DFT results

- beta-PtO2 (Pnnm), at 600 K: r2SCAN lattice thermal conductivity within one 100 nm grain (a) 23 W/(m K), lattice thermal conductivity within one 100 nm grain (b) 21 W/(m K), lattice thermal conductivity within one 100 nm grain (c) 45 W/(m K)
- ordered Mg0.2Zn0.8Se (No. 156), T/K = 300: r2SCAN lattice thermal conductivity within one 100 nm grain (a) 7.3 W/(m K), lattice thermal conductivity within one 100 nm grain (b) 7.3 W/(m K), lattice thermal conductivity within one 100 nm grain (c) 3.8 W/(m K)
- ordered Ba0.75Sr2.25AlO4F (No. 89), T/K = 300: r2SCAN lattice thermal conductivity within one 100 nm grain (a) 1.8 W/(m K), lattice thermal conductivity within one 100 nm grain (b) 1.8 W/(m K), lattice thermal conductivity within one 100 nm grain (c) 1.6 W/(m K)
- Y2ZnMnO6 (No. 14), T/K = 300: r2SCAN+U lattice thermal conductivity within one 100 nm grain (a) 3.5 W/(m K), lattice thermal conductivity within one 100 nm grain (b) 3.4 W/(m K), lattice thermal conductivity within one 100 nm grain (c) 3.7 W/(m K)